Simulation summary

When Sr3Lu(BO3)3 (R-3) is calculated with r2SCAN, the electron mass (in the ab plane) is 0.48 m_e and the electron mass (along c) is 0.55 m_e.
When intermetallic Fe$_3$Rh (Fm-3m) (double counting: fixed, bands: r2scan, kelvin: 600) is calculated with r²SCAN+DMFT at 600 K with a fixed double counting, paramagnetic, the paramagnet's gap by DMFT is 0.0 eV, the paramagnet's largest lasting local moment along one axis by DMFT is 2.44 μB and the largest instantaneous local moment along one axis by DMFT is 2.70 μB.
When CaScIn (Pnma) is calculated with r2SCAN, the volume is 28.1 Å³ per atom.
When the (010) surface of intermetallic CoPdNi$_3$ (Cm) (7.6 Å film) is calculated with r2SCAN, the mean distance to the nearest neighbour is 2.390 Å, the distance between the film's outermost nuclei is 6.578 Å and the shortest distance between two atoms is 2.343 Å.
When PbGaNpCl6 (P-31c) is calculated with r²SCAN+U, the field gradient Vzz (Pb) is 4.85 ×10²¹ V/m², the field gradient's asymmetry (Pb) is 0.00, the field gradient Vzz (Ga) is 0.48 ×10²¹ V/m², the field gradient's asymmetry (Ga) is 0.00, the quadrupole coupling size (Ga) is 1.98 MHz and the highest NQR line (Ga) is 0.988 MHz.
When the (010) surface of NaO2Br (P21/c) (5.7 Å film) is calculated with HISS, the surface electron affinity is 1.45 eV.
We ran r²SCAN+rVV10 shifted to the HSE06 gap on C$_{17}$H$_{19}$IrOS (P-1) and found that its refractive index at 589 nm (at 7° from b) is 1.88, its refractive index at 589 nm (nearly perpendicular to the bc plane) is 1.95 and its refractive index at 589 nm (at 17° from c) is 2.05.
We ran HSE12s on intermetallic ZrTi$_2$MoZn$_2$ (Cmmm) and found that its volume is 16.7 Å³ per atom.
When 1T-PtS$_2$ (P-3m1) is calculated with r²SCAN+rVV10 and r²SCAN, the strongest infrared line is 310 cm-1, the strongest infrared line's intensity is 409 km/mol, the total infrared intensity is 409 km/mol and the highest polar longitudinal frequency is 328 cm-1.
When the zinc tin selenide Zn$_2$SnSe$_4$ (I-4) is calculated with r2SCAN, the density is 5.23 g/cm³, the energy above competing phases is 22 meV/atom and the cohesive energy is 2.97 eV/atom.
We ran r2SCAN on the lanthanum gold zinc germanide La$_2$Au$_3$ZnGe$_4$ (P-4m2) and found that its states at Fermi level with spin-orbit coupling is 0.29 per eV per atom.
We ran r2SCAN on Cs$_2$S$_2$O$_6$ (P6$_3$mc) and found that its mean on site force constant (Cs) is 29 N/m, its mean on site force constant (S) is 1152 N/m and its mean on site force constant (O) is 355 N/m.
When a dilute Ta solute on Sn's site in α-SnO (P4/nmm) is calculated with r²SCAN+rVV10 (remark: with a chemical potential of 0.0 eV for the replaced atom), the heat of solution from its element is 0.16 eV.
When the silver copper gold arsenide Ag$_4$CuAu$_3$As$_4$ (I-42m) is calculated with HSE06 (remark: without LO-TO splitting), the highest zone-center phonon is 192 cm⁻¹.
When the scandium titanium antimonide Sc$_4$TiSb$_5$ (I4/mmm) is calculated with r2SCAN, the nearest neighbours (Ti–Sb) is 2.82 Å and the nearest neighbours (Sc–Sb) is 2.89 Å.
When BaPtTeO$_6$ (P312) (at 300 K) is calculated with r2SCAN, the lattice thermal conductivity within one 100 nm grain (a) is 7.4 W/(m K), the lattice thermal conductivity within one 100 nm grain (b) is 7.4 W/(m K) and the lattice thermal conductivity within one 100 nm grain (c) is 2.7 W/(m K).